We ran r2SCAN on Au6In2Sn [C2/m, no. 12] and found that its 450 nm reflectance is 65 %, its 550 nm reflectance is 67 %, its 633 nm reflectance is 68 % and its 650 nm reflectance is 68 %. When Mg2GaAl2 [Cmmm, no. 65] is calculated with r2SCAN, the 450 nm reflectance is 83 %, the 550 nm reflectance is 82 %, the 633 nm reflectance is 84 % and the 650 nm reflectance is 85 %.